When monoclinic FePSe [P2$_1$/c] is calculated with r²SCAN + spin-orbit coupling, the valence-band spin-splitting energy is 0.00 meV, the valence-band spin-splitting coefficient α is 0.00 eV Å, the spin-splitting energy ΔE (CB) is 0.00 meV and the SOC-induced spin-splitting parameter α (conduction band) is 0.00 eV Å.